Zr4O6(OH)4·H2O (C2/c) by r2SCAN+rVV10 => EST (hole) 1.31 eV, single-particle level of the hole polaron measured from the VBM 2.83 eV, O-centered hole polaron level depth 2.83 eV
ReIrGeSi2 (Pbcn) by r²SCAN => average volume per atom 15 Å3/atom
YInV2O8 (I-4m2) by r²SCAN => frequency ω of the strongest infrared-active mode 780 cm⁻¹, integrated IR intensity (strongest peak) 5976 km/mol, total intensity of the IR-active modes 12114 km/mol, wavenumber of the highest-lying longitudinal polar phonon 967 cm⁻¹
KSn3As3 (Pnma) by r2SCAN+rVV10 => nearest-neighbour Sn–As distance 2.59 Å, nearest-neighbour K–As distance 3.34 Å
In8SbAs7 (F-43m) by r2SCAN+rVV10 => formation enthalpy -0.3 eV per atom
Sr2ScAlO5 (Ima2), calculated at 300 K by r²SCAN => phonon frequency below which 50% of the heat is carried for a grain size of 100 nm 106 cm⁻¹, phonon frequency below which 90% of the heat is carried for a grain size of 100 nm 426 cm⁻¹
Ge3As2Te6 (R-3m) by r2SCAN+D4 => crystallographic density Dx 6.28 g/cm³, energy above the lowest-energy combination of other phases 43 meV atom⁻¹ [measured: density 6.29 g/cm³ (trigonal, X-ray density)]
CaSi2 deposited on GaN (000-1) by r2SCAN with HSE06 band edges (remark: this method failed its lab check) => n-SBH 0.73 eV, p-SBH 2.43 eV
VMn11Ga2Al2 (R-3m) by r²SCAN => Ga NQCC (absolute value) 0.962 MHz, maximum gallium nuclear quadrupole resonance (NQR) frequency 0.481 MHz, main component Vzz of the EFG tensor at Al -0.31 ×10²¹ V/m², asymmetry parameter of the electric field gradient at Al 0.00, Al NQCC (absolute value) 1.10 MHz, maximum aluminum nuclear quadrupole resonance (NQR) frequency 0.329 MHz
Sc3HfO6 (P21/m) by a learned potential, on slabs that it relaxed and DFT didn't => ⟨γ⟩_Wulff (MLIP-relaxed slabs, not DFT-relaxed) 1.52 J m⁻², surface area share of the dominant form in the equilibrium morphology (slabs relaxed by ML potential, not DFT) 34 %, flatness of the equilibrium crystal shape from slabs relaxed with a machine-learning potential rather than DFT 1.079, elongation of the equilibrium crystal shape from slabs relaxed with a machine-learned potential rather than DFT 1.12, Wulff particle sphericity Ψ (surface slabs relaxed by a machine-learning force field, not DFT) 0.92
Ca2CoSn8 (P4/mmm) by r²SCAN => bulk modulus B0 52 GPa
Rb2KCrF6 (I4/m) by r2SCAN+U => occupation n_2p per F atom 5.7, occupied F 2p band center relative to the valence band maximum -3.44 eV
Ge3Se2S (C2/m), electrons by HSE06+SOC => thermoelectric power (TEP) at 900 K with doping of 1e+18 per cubic centimetre 57 μV/K, thermoelectric power (TEP) at 900 K with doping of 1e+19 per cubic centimetre -123 μV/K, thermoelectric power (TEP) at 900 K with doping of 1e+20 per cubic centimetre -214 μV/K, thermoelectric power (TEP) at 900 K with doping of 1e+21 per cubic centimetre -93 μV/K
AuGe2SiAs3 (R3m) by r2SCAN+rVV10 => crystallographic density Dx 6.30 g/cm³, cohesive energy Ec 3.63 eV per atom, total DOS at the Fermi energy 0.222 per eV per atom
SrPtCl6 (R-3m) by r2SCAN+rVV10 => E_above_hull 68 meV atom⁻¹, cohesive energy Ec 3.48 eV per atom, crystallographic density Dx 4.09 g/cm³, DFT+SOC formation energy -1.490 eV per atom
BaSrRhO3 (C2/m) by r²SCAN => N(EF) 0.16 per eV per atom